1. C10H11N3O (No. 9): r2SCAN+rVV10 average electron effective mass 6.30 mₑ
2. Zr3Ni8Pt (No. 160): r2SCAN meta-GGA reflectance (λ = 450 nm) 54 %, reflectance (λ = 550 nm) 61 %, reflectance (λ = 633 nm) 66 %, reflectance (λ = 650 nm) 66 %
3. Ca2CuGe2Si (No. 69): r2SCAN meta-GGA bulk modulus K 67 GPa
4. K3NaHf2Se6 (No. 12), no spin: r2SCAN+rVV10 formation energy -1.58 eV atom⁻¹
5. Tl3Ag(SeO4)2 (No. 164): r2SCAN meta-GGA atomic volume 17.1 Å³/atom
6. Ta2NbFe3 (No. 123): r2SCAN meta-GGA main component Vzz of the EFG tensor at Ta 0.68 ×10²¹ V/m², electric field gradient asymmetry η at the tantalum nucleus 0.00, magnitude of the Ta quadrupole coupling constant 52.0 MHz, highest NQR transition frequency for Ta 11.1 MHz, main component Vzz of the EFG tensor at Nb -0.49 ×10²¹ V/m², electric field gradient asymmetry η at the niobium nucleus 0.00
7. AgCu2PS4 (No. 31): r2SCAN meta-GGA main component Vzz of the EFG tensor at P -0.30 ×10²¹ V/m², electric field gradient asymmetry η at the phosphorus nucleus 0.56
8. HfSiO4 (I41/amd): r2SCAN+rVV10 energy of the next band above the CBM at the same k-point, relative to the CBM 0.07 eV, smallest energy separation to the next band among states near the valence band maximum 0.17 eV, mh* along the lightest direction 1.82 mₑ, maximum eigenvalue of the hole effective-mass tensor 6.06 mₑ, depth of the highest opposite-spin valence state below the valence band maximum 0.00 eV, energy separation between the highest and second-highest valence bands at the VBM k-point 0.56 eV